When tetragonal YAg2 in I4/mmm, no. 139 is calculated with MACE-MPA-0 (machine-learned potential), the volume of the unit cell (6 atoms) is 130.8 Å³.

We ran MACE-MPA-0 (machine-learned potential) on orthorhombic Ga4P3As in Amm2, no. 38 and found that its volume of the unit cell is 344.5 Å³ and its number of formula units Z is 2.